First-principles data

Q: What does r2SCAN give for Cr3IrN (space group Pm-3m)?
A: The mean Bader charge (Cr) is 1.08 e, the mean Bader charge (Ir) is -1.56 e and the mean Bader charge (N) is -1.68 e.